Simulation summary

crystal	symmetry	case	method	remark	result	experimental value
Mn2Ga	Pnma	-	DFT-r2SCAN	-	hull distance 25 meV per atom; cohesive energy per atom 3.27 eV atom⁻¹; density of states at the Fermi energy 0.58 per eV per atom; bare electronic specific heat coefficient γ 4.14 mJ/(mol K²); density ρ 6.90 g/cc	Mn2Ga (tetragonal DO22, I4/mmm): Sommerfeld coefficient = 15.99 mJ/(mol K²) (polycrystal, fit below 5 K; sample contains unknown impurity, low-temperature specific heat)
Ni$_{2}$ZrSi$_{2}$	No. 139	under biaxial strain of -2.25% in the (110) plane	PBEsol+DMFT	-	Sommerfeld coefficient γ 6.080 mJ/(mol K²)	-
AlBiBaO$_{4}$	No. 11	-	DFT-r2SCAN	-	entropy of lattice vibrations at 50 K 26.6 J/(mol K); entropy of lattice vibrations at 100 K 65.1 J/(mol K); entropy of lattice vibrations at 200 K 128.8 J/(mol K); entropy of lattice vibrations at 298 K 179.2 J/(mol K); entropy of lattice vibrations at 600 K 284.9 J/(mol K); entropy of lattice vibrations at 1000 K 369.6 J/(mol K)	-
RhBaSi	No. 198	-	PBEsol+DMFT	-	Sommerfeld coefficient γ 6.315 mJ/(mol K²)	-
a-Ti–Bi–O (19.8 at.% Ti, 16.2 at.% Bi and 64 at.% O)	-	-	r²SCAN+rVV10	a learned potential made the glass	vibrational entropy at 300 K 2.68 k_B per atom; ZPE 63.6 meV per atom	-
a-Hf–Zr–Al–O (23.7 at.% Hf, 6.8 at.% Zr, 3.4 at.% Al and 66.1 at.% O)	-	-	r²SCAN+rVV10	a learned potential made the glass	vibrational entropy at 300 K 2.32 k_B per atom; ZPE 69.8 meV per atom	-
PdRh$_{2}$CoLa$_{6}$	No. 146	-	DFT-r2SCAN	-	hull distance 83 meV per atom; cohesive energy per atom 4.80 eV atom⁻¹; density of states at the Fermi energy 0.76 per eV per atom; bare electronic specific heat coefficient γ 17.8 mJ/(mol K²); density ρ 6.85 g/cc	-
BaAgIn	C2/m	-	DFT-r2SCAN	-	hull distance 58 meV per atom; cohesive energy per atom 2.85 eV atom⁻¹; density of states at the Fermi energy 0.43 per eV per atom; bare electronic specific heat coefficient γ 3.06 mJ/(mol K²); density ρ 6.53 g/cc	-
SnScBa$_{2}$O$_{6}$	No. 225	-	DFT-r2SCAN	-	lowest Γ-point phonon frequency excluding acoustic modes (imaginary reported as negative) 109.4 cm-1; average linear CTE at 300 K 8.412 10⁻⁶/K; Grüneisen parameter at 300 K 1.456; C$_{P}$(T = 300 K) 216.0 J/(mol K); 298.15 K entropy 249.5 J/(mol K)	-
AuIrB	No. 70	-	DFT-r2SCAN	-	hull distance 79 meV per atom; cohesive energy per atom 5.67 eV atom⁻¹; density of states at the Fermi energy 0.18 per eV per atom; bare electronic specific heat coefficient γ 1.29 mJ/(mol K²); density ρ 16.68 g/cc; heat of formation with spin-orbit effects included -0.081 eV atom⁻¹	-
IrRu	I41/amd	-	PBEsol+DMFT	-	Sommerfeld coefficient γ 4.528 mJ/(mol K²)	-
InPO$_{4}$	No. 141	-	DFT-PBEsol	-	C$_{P}$(T = 300 K) 102.66 J/(mol K); 298.15 K entropy 101.82 J/(mol K); mean long-wavelength refractive index 1.864; refractive index difference n$_{e}$ − n$_{o}$ 0.072	InPO4 (orthorhombic, Cmcm): refractive index = 1.608 (least principal value)
MgLa2FeSe6	R-3	-	PBEsol+DMFT	-	Sommerfeld coefficient γ 44.32 mJ/(mol K²)	-
BiSn$_{3}$Zn$_{4}$Sr$_{2}$	No. 115	-	DFT-r2SCAN	-	hull distance 56 meV per atom; cohesive energy per atom 2.53 eV atom⁻¹; density of states at the Fermi energy 0.22 per eV per atom; bare electronic specific heat coefficient γ 5.1 mJ/(mol K²); density ρ 6.59 g/cc; heat of formation with spin-orbit effects included -0.367 eV atom⁻¹	-
TiFeC	P-62m	-	DFT-r2SCAN	-	hull distance 260 meV per atom; cohesive energy per atom 6.05 eV atom⁻¹; density of states at the Fermi energy 0.44 per eV per atom; bare electronic specific heat coefficient γ 3.12 mJ/(mol K²); density ρ 6.69 g/cc	-
Ni$_{2}$ScCaGe$_{2}$	No. 164	-	DFT-r2SCAN	-	hull distance 0.0 meV per atom; cohesive energy per atom 4.59 eV atom⁻¹; density of states at the Fermi energy 0.51 per eV per atom; bare electronic specific heat coefficient γ 7.20 mJ/(mol K²); density ρ 5.52 g/cc	-